DFT results

HfZrMoPd [F-43m]
functional: DFT (r2SCAN)
n(Pd 4d) per atom summed over filled states: 9.1
centre of gravity of the occupied Pd 4d states with respect to the Fermi energy: -4.00 eV

V11Ir [Immm]
functional: DFT (r2SCAN)
n(V 3d) per atom summed over filled states: 4.0
centre of gravity of the occupied V 3d states with respect to the Fermi energy: -1.40 eV
n(Ir 5d) per atom summed over filled states: 7.9
centre of gravity of the occupied Ir 5d states with respect to the Fermi energy: -3.92 eV

Zr3Al5 [Pmmm]
functional: DFT (r2SCAN)
n(Zr 4d) per atom summed over filled states: 3.3
centre of gravity of the occupied Zr 4d states with respect to the Fermi energy: -1.91 eV
n(Al 3p) per atom summed over filled states: 2.1
centre of gravity of the occupied Al 3p states with respect to the Fermi energy: -3.09 eV

Rb2Cd2InCl7 [I4/mmm]
functional: r2SCAN+rVV10
n(Rb 4p) per atom summed over filled states: 6.0
VBM-referenced center of mass of the occupied Rb 4p partial DOS: -9.06 eV
n(Cd 4d) per atom summed over filled states: 10
VBM-referenced center of mass of the occupied Cd 4d partial DOS: -6.89 eV
n(In 5s) per atom summed over filled states: 2.0
VBM-referenced center of mass of the occupied In 5s partial DOS: -1.44 eV

FeCr4F12 [Immm]
functional: r2SCAN+U
n(Fe 3d) per atom summed over filled states: 6.1
centre of gravity of the occupied Fe 3d states with respect to the Fermi energy: -5.72 eV
n(Cr 3d) per atom summed over filled states: 4.0
centre of gravity of the occupied Cr 3d states with respect to the Fermi energy: -3.66 eV
n(F 2p) per atom summed over filled states: 5.7
centre of gravity of the occupied F 2p states with respect to the Fermi energy: -6.89 eV

CsIn5Br6 [C2/m]
functional: r2SCAN+rVV10
n(Cs 5p) per atom summed over filled states: 6.0
VBM-referenced center of mass of the occupied Cs 5p partial DOS: -8.69 eV
n(In 5s) per atom summed over filled states: 1.9
VBM-referenced center of mass of the occupied In 5s partial DOS: -3.09 eV
n(In 5p) per atom summed over filled states: 0.9
n(Br 4p) per atom summed over filled states: 5.4

BaCl2·2H2O [P21/c]
functional: DFT (r2SCAN)
n(Cl 3p) per atom summed over filled states: 5.7
VBM-referenced center of mass of the occupied Cl 3p partial DOS: -0.63 eV

K2LaCdF8 [Pmmm]
functional: DFT (r2SCAN)
n(K 3p) per atom summed over filled states: 6.0
VBM-referenced center of mass of the occupied K 3p partial DOS: -9.52 eV
n(La 5d) per atom summed over filled states: 0.9
VBM-referenced center of mass of the occupied La 5d partial DOS: -1.80 eV
n(La 4f) per atom summed over filled states: 0.2
VBM-referenced center of mass of the occupied La 4f partial DOS: -1.03 eV